HSE06 + SOC run on BaGe (space group #63) finished: σ/τ (undoped, 300 K) = 73 ×10¹⁸ per Ω m s, σ/τ (undoped, 600 K) = 76 ×10¹⁸ per Ω m s, σ/τ (undoped, 900 K) = 80 ×10¹⁸ per Ω m s
DFT-r2SCAN run on PdSn3 (space group #63) finished: plasma frequency = 6.52 eV, Fermi velocity vF (rms) = 9.56 ×10⁵ m/s, figure of merit ρ0λ = 11.4 ×10⁻¹⁶ Ω m², ħω_p,min = 6.20 eV, ħω_p (max) = 6.72 eV, ρ0λ along the best axis = 10.8 ×10⁻¹⁶ Ω m²
DFT-r2SCAN run on Hf3Mn2Pd (space group #123) finished: shear modulus μ = 77.3 GPa, tensile modulus = 202 GPa, transverse contraction ratio = 0.30, crystallographic density Dx = 12.7 g/cc, bulk modulus B = 171 GPa, universal anisotropy index A^U = 0.41
r2SCAN+rVV10 run on BiInS2 (space group P3m1) finished: N(EF) with SOC = 0.17 per eV per atom
DFT-r2SCAN run on ZnAl2Se2S2 (space group C2) finished: maximum thickness-shear-mode (TSM) coupling coefficient k² = 0.6 %, maximum e31,f = 0.15 C/m2, max. energy harvesting FoM = 0.31 GPa
DFT-r2SCAN run on CoGeRhTi (space group #216) finished: Ti 3d projected DOS at the Fermi level (states/eV per Ti atom) = 0.26, Co 3d projected DOS at the Fermi level (states/eV per Co atom) = 0.060, Rh 4d projected DOS at the Fermi level (states/eV per Rh atom) = 0.11, Ge 4s projected DOS at the Fermi level (states/eV per Ge atom) = 0.003, Ge 4p projected DOS at the Fermi level (states/eV per Ge atom) = 0.041
DFT-r2SCAN run on Ga2MnPd9 (space group #123) finished: E_f = -0.42 eV atom⁻¹
r2SCAN with HSE06 band edges run on YCuSe2 (space group C2/m), Pm on Y's site, in the growth that favours it most finished: defect formation energy at the valence band maximum (q = 0) = 0.18 eV
DFT-r2SCAN run on AgMnS4Zn2 (space group #121) finished: EFG tensor eigenvalue Vzz for Ag = 0.28 ×10²¹ V/m², EFG asymmetry parameter η at the Ag site = 0.00, EFG tensor eigenvalue Vzz for Zn = 0.28 ×10²¹ V/m², EFG asymmetry parameter η at the Zn site = 0.00, Zn quadrupolar coupling magnitude = 0.814 MHz, highest Zn NQR frequency = 0.244 MHz
DFT-r2SCAN run on Ti2Ni4Cu3 (space group P-3m1) finished: interband ε2 at 0.5 eV = 105, interband ε2 at 0.75 eV = 75, interband ε2 at 1 eV = 36, interband ε2 at 1.25 eV = 29, interband ε2 at 1.5 eV = 26, interband ε2 at 2 eV = 26
MACE-MPA-0+D3(BJ) (machine-learned potential) run on HfPt3S8 (space group C2/m) (remark: without LO-TO splitting) finished: top zone-centre optical mode = 345 cm^-1
r2SCAN+rVV10 run on HfK2Pu2Se6 (space group #12) finished: convex hull distance ΔE_hull = 20 meV per atom, crystal binding energy relative to isolated atoms = 4.66 eV atom⁻¹, crystallographic density Dx = 6.01 g/cc
r2SCAN shifted to the HSE06 gap + SOC run on BiRbTe2 (space group #166) finished: calculated excess of the optical onset over the energy gap = 0.17 eV, direct-transition absorption onset at α = 10 × 10⁴ cm⁻¹ = 1.30 eV, direct-transition absorption coefficient α(589 nm) = 27 per μm, maximum theoretical PV efficiency for a 0.5-micrometer-thick absorber (direct absorption only) = 25.1 %
HISS run on Sc2Rh2Zn (space group Immm) finished: electronic density of states near the Fermi level (within about 0.2 eV) = 0.363 states/eV per atom
DFT-r2SCAN run on Ga3Rh7 (space group #12) finished: hyperbolic bandwidth = 0.00 eV, average imaginary part of the interband relative permittivity (800–2500 nm) = 64
DFT-r2SCAN run on zinc blende GeSn finished: wavelength of the reflectance dip = 510 nm, dip reflectance = 40 %